First-principles data

C9H11BrN2O3 in P-1, triclinic; r²SCAN with spin–orbit coupling; VB spin splitting: 0.00 meV; coefficient α of the SOC-induced valence-band spin splitting: 0.00 eV Å; spin splitting Δ_CB: 0.00 meV; SOC-induced spin-splitting parameter α (conduction band): 0.00 eV Å
ordered Ga0.8Al0.2As in I-4, tetragonal; AMSET (on r²SCAN's bands); μ_e in the photovoltaic cell: 4366.4 cm²/(V s); hole mobility (μ_h) of the cell's absorber: 289.6 cm²/(V s)
Cu4Al in P213, cubic, +3% biaxial strain in the (001) plane; PBEsol (remark: doubtful); strain energy E_s: 9.908 meV atom⁻¹
Sc3Ru3Ga2B in P-62m; r²SCAN; plasma energy ħω_p: 2.78 eV; square root of the mean-square Fermi velocity: 3.55 ×10⁵ m/s; ρ·λ: 23.8 ×10⁻¹⁶ Ω m²; ħω_p,min: 2.72 eV; largest intraband plasma frequency: 2.82 eV; resistivity–mean free path product along the best axis: 22.3 ×10⁻¹⁶ Ω m²
ordered Hf0.5Zr0.5O2 in Pc, monoclinic, nearest-neighbor Al_Zr–Ta_Hf pair, an ordered alloy; r²SCAN; donor level (+/0) above E_v: 0.23 eV; acceptor level (0/-) above E_v: 4.18 eV; double acceptor level (-/2-) above E_v: 4.35 eV
Mg3Au2In in P-3m1, trigonal; r²SCAN; formation energy per atom: -0.5 eV atom⁻¹
Cu3(PO4)2 in P-1, triclinic, at 600 K; r²SCAN; a-axis phonon thermal conductivity κ_ph: 3.3 W/m·K; κ_L along b: 1.8 W/m·K; c-axis phonon thermal conductivity k_ph: 3.2 W/m·K
TaNbAu6Zn4 in P4/mmm, tetragonal, at 5 GPa; r²SCAN; cell parameter a: 2.931 Å; cell length c: 44.06 Å; mass per unit volume: 15.06 g/cc; average nearest-neighbour interatomic distance: 2.745 Å; minimum first-shell distance around Au: 2.716 Å; maximum first-shell Au–neighbour separation r_max: 2.931 Å
CaMn4Ga8 in I4/mmm, tetragonal; r²SCAN; formation energy per atom: -0.3 eV atom⁻¹
CdPdF6 in R-3, rhombohedral; r²SCAN; m_h* (ab plane): 4.7 m_0; c-axis hole mass m_h,c: 3.1 m_0
MnAl2Ge in Cmcm, orthorhombic, spins alternating (100) planes; MS1; calculated electronic band gap: 0.0 eV
a-O71.43Ta28.57, Co_Ta center; HSE06 (remark: this method missed its lab check; a learned potential made the glass; only 2 of 6 sites gave a value); SD of vertical charge transition level from E_VBM across defect sites (q: -4 → -3): 0.10 eV
Na2UMoO6 in P21/c, monoclinic; r²SCAN+U; uranium site moment: 0.19 μB; molybdenum site moment: 1.06 μB
Rb4PbMg3F12 in Im-3m, cubic; r²SCAN; quadrupole asymmetry parameter for magnesium: 0.00; magnitude of e²qQ/h at the Mg site: 12.1 MHz; highest-frequency Mg NQR line: 3.63 MHz
SrCO3 in R3m, rhombohedral; PBEsol; effective mass of electrons: 0.81 m_0
Sr2AgTcO6 in P21/c, monoclinic; r²SCAN; density of states effective mass for electrons: 1.8 m_0; effective conduction band density of states (300 K): 5.9e+19 per cm³; energy of the next conduction band above the lowest one: 0.04 eV; hole effective mass m_p*: 0.79 m_0; m*_DOS,h: 1.3 m_0; hole effective density of states (Nv) at 300 K: 3.8e+19 per cm³